DFT results

According to HSE, V₆SnGe (Pm-3, cubic) has a volume of the unit cell of 111.9 Å³, a number of atoms in the cell of 8 and a volume per atom of 13.99 Å³. At the WC level, Zn2SnGeN4 (I-4) shows a unit cell volume of 197.2 Å³ and a number of atoms in the cell of 16. At the r²SCAN level, Ge₂Sn₂STe₃ (P4mm, tetragonal) shows a volume of the unit cell of 226.2 Å³ and a number of formula units Z of 1. According to GGA-PBEsol, zirconium (P6₃/mmc, hexagonal) has a cell volume of 89.72 Å³ and a number of atoms in the cell of 4. At the PET-OMat-S (machine-learned potential) level, Sc₃In₂Te₆ (C2/m, monoclinic) shows a volume of the conventional unit cell (Z = 2) of 706.0 Å³. At the r²SCAN level, Na5CoO4F2 (P-1) shows a conventional cell volume (24 atoms) of 310.8 Å³. At the r²SCAN level, Sn₄S₂SeTe (C2/m, monoclinic) shows a unit-cell volume of 432.6 Å³ and a number of formula units Z of 2. At the PET-OMat-S+D3(BJ) (machine-learned potential) level, Rb₂O₆IBr (R3m, rhombohedral) shows a unit cell volume (hexagonal axes) of 558.0 Å³ and a number of formula units Z of 3. At the WC level, Sn₂STe (P4/mmm, tetragonal) shows a conventional cell volume (4 atoms) of 110.7 Å³ and a volume per atom of 27.67 Å³. At the GGA-PBE level, LuGaGe (Imma) shows a conventional cell volume (Z = 4) of 237.5 Å³. At the r²SCAN level, Au3Sb (I4/mmm) shows a cell volume V of 155.5 Å³, a number of formula units Z of 2 and a volume per atom of 19.43 Å³. At the GFN1-xTB (tight binding) level, aluminium arsenide shows a cell volume (8 atoms) of 173.7 Å³ and a volume per atom of 21.71 Å³. According to GGA-PBEsol, Sc₂OSSe (P6₃mc, hexagonal) has a unit cell volume (10 atoms) of 173.6 Å³. According to GGA-PBE, CrB-type yttrium monosilicide (Cmcm, orthorhombic) has a unit cell volume of 173.5 Å³ and a number of formula units Z of 4. According to PET-OMAD-S (machine-learned potential), Hf3TiN4 (Pm-3m) has a volume of the conventional unit cell of 87.22 Å³, a number of formula units Z of 1 and a volume per atom of 10.90 Å³. According to SevenNet-0 (machine-learned potential), cobalt monoaluminide (P2₁3, cubic) has a unit-cell volume (Z = 4) of 96.94 Å³. At the rSCAN level, HfTiZn₂ (Fm-3m, cubic) shows a cell volume V of 262.8 Å³ and a number of formula units Z of 4. At the DFT-LDA level, MgCdZn₂S₄ (Cm, monoclinic) shows a unit cell volume of 335.4 Å³ and a number of atoms in the cell of 16. According to HSE12, SrMgGa₃ (I-4m2, tetragonal) has a unit cell volume of 222.0 Å³, a number of atoms in the cell of 10 and a volume per atom of 22.20 Å³. According to sX-LDA, NaKPdC₂ (P3m1, trigonal) has a cell volume V of 101.0 Å³, a number of atoms in the cell of 5 and a volume per atom of 20.19 Å³. According to PET-OMat-S+D3(BJ) (machine-learned potential), AgCuAlGaTe₄ (I-4, tetragonal) has a cell volume (Z = 2) of 455.8 Å³. According to PET-OMat-S (machine-learned potential), U₂Pt₂In (P4/mbm, tetragonal) (remark: not the ground state) has a cell volume V (Z = 2) of 221.0 Å³. According to GGA-PBEsol, In8Al2AsPSb8 (C222) has a conventional cell volume of 1274 Å³, a number of formula units Z of 2 and a volume per atom of 31.86 Å³. At the HSE level, potassium tetrathioarsenate (Pnma, orthorhombic) shows a unit cell volume of 937.6 Å³, a number of atoms in the cell of 32 and a volume per atom of 29.30 Å³. At the r²SCAN level, Co₂FeAl (P4/mmm, tetragonal) shows a cell volume V of 45.46 Å³ and a number of formula units Z of 1. According to DFT-LDA, KLaO2 (R-3m) has a unit cell volume (hexagonal axes) of 210.1 Å³ and a number of atoms in the cell of 12. According to r2SCAN+SOC, TiTaNbIr (F-43m) has a cell volume of 258.4 Å³ and a number of atoms in the cell of 16. According to GGA-PBE, ReO3-type aluminium trifluoride has a cell volume V of 48.87 Å³ and a number of formula units Z of 1. At the r2SCAN+U level, Cr₂V₇O₁₀ (P-1, triclinic) shows a unit cell volume (19 atoms) of 194.9 Å³. At the r²SCAN level, luzonite-type In₃GaAs₄ (P-43m, cubic) shows a conventional cell volume of 215.8 Å³ and a number of formula units Z of 1. At the GGA-PBEsol level, GeBi₂Se₂Te₂ (R-3m, rhombohedral) shows a volume of the conventional unit cell (hexagonal axes, Z = 3) of 576.5 Å³ and a volume per atom of 27.45 Å³. According to mBEEF, La₃AlC (Pm-3m, cubic) has a volume of the conventional unit cell of 140.0 Å³ and a number of formula units Z of 1.